[HSE] PbCs2Ge (R3): computed band gap = 1.49 eV
[GAM] Zr3InN2 (P63/mmc), S substituting for N, 1 in 12 (remark: doubtful: it includes the strain energy of another functional's geometry): substitution energy = 1.14 eV
[DFT-LDA] Ga2Au4FeMn (P4/mmm), on the lattice of MnFePt4Ga2: density of states within about 0.2 eV of the Fermi level = 0.718 states/eV per atom, spin polarisation near the Fermi level = -50.88 %, largest spin moment on one atom = 3.338 μB, magnetocrystalline anisotropy (positive for an easy axis) = -0.023 meV/atom, magnetocrystalline anisotropy per volume (positive for an easy axis) = -0.270 MJ/m³, orbital moment of the most magnetic element = -0.043 μB
[GW (G0W0@r2SCAN)] Ag2GeTe2O (Cmc21): computed band gap = 0.66 eV
[r²SCAN] Al6InP4As3 (R3m), As_Al (q = 0) (site 3 of 6), 42-atom cell: computed widest gap near the Fermi level = 0.611 eV, computed gap between filled and empty levels = 0.611 eV
[r²SCAN] InFe2 (P-3m1), on the lattice of Fe2Al: net magnetic moment = 1.62 μB per atom
[DD-RSH-CAM] NbGaBa2O6 (Fm-3m), V_O: transition level above valence band (+2/+1) = 3.98 eV, transition level below conduction band (+2/+1) = 1.86 eV, transition level above valence band (+1/0) = 4.17 eV, transition level below conduction band (+1/0) = 1.67 eV, transition level above valence band (0/-1) = 4.50 eV, transition level below conduction band (0/-1) = 1.34 eV
[HSE] InHg2AgS4 (Cm): mean electron effective mass = 0.10 electron masses
[r2SCAN+rVV10 with HSE06 band edges] galena (PbS) (Fm-3m), H_i, in the growth that favours it most: formation energy with Fermi level in mid gap = 1.57 eV
[WC] CuHfSiAs (P4/nmm): density of states within about 0.2 eV of the Fermi level = 0.182 states/eV per atom
[r²SCAN] InY7N7 (P4/mmm): shear modulus = 99 GPa, Young's modulus = 236 GPa
[rev-vdW-DF2] ThRu2Si2 (I4/mmm): formation energy = -0.91 eV per atom